Calculated properties

* a-B15Cr35Fe50: r2SCAN (remark: a learned potential made the glass; this method failed its lab check) phonon contribution to the thermal conductivity at room temperature 0.89 W/m·K
* a-Co54Fe31Hf15: r2SCAN (remark: a learned potential made the glass; some cells are partly ordered; this method failed its lab check) phonon contribution to the thermal conductivity at room temperature 0.67 W/m·K
* amorphous Fe64Hf19B17: r2SCAN (remark: a learned potential made the glass; this method failed its lab check) phonon contribution to the thermal conductivity at room temperature 0.57 W/m·K
* a-B6Co59Fe15Ta20: r2SCAN (remark: a learned potential made the glass; this method failed its lab check) phonon contribution to the thermal conductivity at room temperature 0.66 W/m·K
* a-B24Co41Fe15Ta20: r2SCAN (remark: a learned potential made the glass; this method failed its lab check) phonon contribution to the thermal conductivity at room temperature 0.58 W/m·K
* amorphous Co61B20P19: r2SCAN (remark: a learned potential made the glass; this method failed its lab check) phonon contribution to the thermal conductivity at room temperature 0.83 W/m·K